Formula & Space group & Method & Remark & Result \\
\hline
orthorhombic ordered Zr$_{0.5}$Ti$_{0.5}$Ni$_2$ & Cmmm & r2SCAN & - & unit-cell volume (12 atoms) 158.4 Å³ \\
Ti6CN3 & P21/m & r2SCAN & - & conventional cell volume 222.8 Å³; number of formula units Z 2; volume per atom 11.14 Å³ \\
Sc4Si7 & P-6m2 & PBEsol & - & unit cell volume 181.1 Å³; number of formula units Z 1; volume per atom 16.46 Å³ \\
hexagonal Si$_2$B$_2$O$_7$ & P6mm & r2SCAN & - & cell volume V (Z = 6) 1424 Å³ \\
trigonal Pt$_3$Li$_2$ intermetallic & P$\bar{3}$m1 & r²SCAN+SOC & - & volume of the conventional unit cell 70.19 Å³; number of formula units Z 1; volume per atom 14.04 Å³ \\
Re2Al & I4/mmm & AM05 & - & unit-cell volume 84.19 Å³; number of atoms in the cell 6 \\
tetragonal cerium titanium gallium antimonide (CeTi$_2$Ga$_2$Sb) & P4mm & PBE & - & volume of the conventional unit cell 129.8 Å³; number of formula units Z 1 \\
TaNb5Ga2N2 & Amm2 & PET-OMat-S (machine-learned potential) & - & cell volume V 297.3 Å³; number of formula units Z 2; volume per atom 14.86 Å³ \\
kröhnkite-type Na$_2$Cd(SO$_4$)$_2$·2H$_2$O & - & r²SCAN+rVV10 & - & cell volume V (38 atoms) 396.7 Å³ \\
trigonal hafnium tantalum tin selenide (HfTaSnSe$_6$) & P3m1 & LDA & - & cell volume V 203.9 Å³; number of atoms in the cell 9 \\
ZrW2S5Se & Cm & rVV10 & - & cell volume 372.9 Å³; number of atoms in the cell 18 \\
tetragonal VAu$_2$ intermetallic & I4/mmm & PET-OMat-S (machine-learned potential) & not the ground state & conventional cell volume 100.5 Å³; number of atoms in the cell 6 \\
NaFe4Sb12 & Im-3 & r2SCAN & - & unit cell volume (Z = 2) 783.7 Å³ \\
Cs2Mg3SnP4 & Ibam & r²SCAN+rVV10 & - & conventional cell volume (Z = 4) 1109 Å³ \\
cubic potassium chloride (KCl$_2$) & Fm$\bar{3}$m & r²SCAN+D3(BJ) & - & unit cell volume 369.3 Å³; number of formula units Z 4 \\
hexagonal potassium titanium telluride (K$_6$TiTe$_4$) & P6$_3$mc & r2SCAN & - & conventional cell volume (Z = 2) 893.2 Å³ \\
orthorhombic MgLiSbO$_4$ & Imma & r2SCAN & - & volume of the conventional unit cell (Z = 4) 317.2 Å³ \\
Ge2Sb & R-3m & r2SCAN & - & volume of the conventional unit cell (hexagonal axes) 507.1 Å³; number of atoms in the cell 18 \\
monoclinic Ba$_4$Ag$_2$Au intermetallic & C2/m & r2SCAN & - & unit cell volume (14 atoms) 585.9 Å³; volume per atom 41.85 Å³ \\
tetragonal zirconium germanate & I4$_1$/a & PBE & - & volume of the unit cell 258.1 Å³; number of atoms in the cell 24; volume per atom 10.76 Å³ \\
NaTi2O4 & Pnma & PBEsol & - & volume of the conventional unit cell 290.0 Å³; number of atoms in the cell 28 \\
hexagonal Zr$_2$Nb$_6$Fe$_{11}$ intermetallic & P$\bar{6}$m2 & r2SCAN & - & volume of the conventional unit cell 278.5 Å³; number of atoms in the cell 19 \\
orthorhombic Ru$_3$CuAl$_4$ intermetallic & Cmmm & PET-OMat-S (machine-learned potential) & - & conventional cell volume 216.9 Å³; number of formula units Z 2 \\
CaY2Cu3Si3 & P3m1 & r2SCAN & - & cell volume 172.3 Å³; number of formula units Z 1 \\
tetragonal YCu$_2$Sn$_2$ intermetallic & P4/nmm & HSE06 & - & volume of the conventional unit cell 204.6 Å³; number of formula units Z 2 \\
TiNi5 & Cmmm & MEAM (force field) & - & cell volume V 139.8 Å³; number of atoms in the cell 12 \\
tetragonal Ir$_2$FeAl intermetallic & P4/mmm & r2SCAN & - & cell volume (Z = 1) 53.68 Å³ \\
trigonal Nb$_2$Ta$_4$Mo$_3$ intermetallic & P$\bar{3}$m1 & r2SCAN & - & volume of the conventional unit cell (Z = 1) 153.8 Å³; volume per atom 17.09 Å³ \\
tetragonal MoSbO$_4$ & I4$_1$md & r²SCAN+U & - & unit cell volume 288.7 Å³; number of atoms in the cell 24 \\
Ba3O2(O2) & I4mm & r2SCAN & - & conventional cell volume 280.3 Å³; number of atoms in the cell 14 \\
cinnabar mercury telluride & - & r²SCAN+D4 & - & volume of the conventional unit cell 188.9 Å³; number of formula units Z 3 \\
monoclinic ordered In$_{0.2}$Ga$_{0.8}$Sb$_{0.4}$P$_{0.6}$ & Cm & HSEsol & - & unit-cell volume (20 atoms) 477.3 Å³ \\